1. ordered HfGe0.25Sn0.75 (P-43m, #215): PET-OMat-S (machine-learned potential) cell volume (8 atoms) 266.3 Å³
2. TaMo7 (Cmmm, #65): r²SCAN+D3(BJ)-ATM volume of the conventional unit cell 252.4 Å³, number of formula units Z 2